Simulation summary

Calculations on MgZn₂N₂ (space group P3̄m1) with DFT (r2SCAN) yield a r.m.s. amplitude of thermal vibration of Mg along the c-axis at T = 298 K of 0.095 angstrom, an rms displacement of Mg perpendicular to c at 298 K of 0.103 angstrom, a r.m.s. amplitude of thermal vibration of Zn along the c-axis at T = 298 K of 0.109 angstrom, an rms displacement of Zn perpendicular to c at 298 K of 0.082 angstrom, a r.m.s. amplitude of thermal vibration of N along the c-axis at T = 298 K of 0.100 angstrom and an rms displacement of N perpendicular to c at 298 K of 0.073 angstrom. Calculations on Ba₂SrUO₆ (space group P2₁/c) with DFT (r2SCAN) yield an rms displacement of Ba along the a axis at 298 K of 0.095 angstrom, a b-axis RMS displacement of Ba at 298 K of 0.099 angstrom, a r.m.s. amplitude of thermal vibration of Ba along the c-axis at T = 298 K of 0.097 angstrom, an rms displacement of Sr along the a axis at 298 K of 0.080 angstrom, a b-axis RMS displacement of Sr at 298 K of 0.079 angstrom and a r.m.s. amplitude of thermal vibration of Sr along the c-axis at T = 298 K of 0.083 angstrom. With r2SCAN+U, we obtain for Zn₂VO(PO₄)₂ (space group I4cm) a r.m.s. amplitude of thermal vibration of Zn along the c-axis at T = 298 K of 0.106 angstrom, an rms displacement of Zn perpendicular to c at 298 K of 0.100 angstrom, a r.m.s. amplitude of thermal vibration of V along the c-axis at T = 298 K of 0.136 angstrom, an rms displacement of V perpendicular to c at 298 K of 0.072 angstrom, a r.m.s. amplitude of thermal vibration of P along the c-axis at T = 298 K of 0.099 angstrom and an rms displacement of P perpendicular to c at 298 K of 0.079 angstrom. With DFT (r2SCAN), we obtain for SrZn2Ti2O7 (space group Imm2) an rms displacement of Sr along the a axis at 298 K of 0.073 angstrom, a b-axis RMS displacement of Sr at 298 K of 0.091 angstrom, a r.m.s. amplitude of thermal vibration of Sr along the c-axis at T = 298 K of 0.094 angstrom, an rms displacement of Zn along the a axis at 298 K of 0.081 angstrom, a b-axis RMS displacement of Zn at 298 K of 0.103 angstrom and a r.m.s. amplitude of thermal vibration of Zn along the c-axis at T = 298 K of 0.089 angstrom.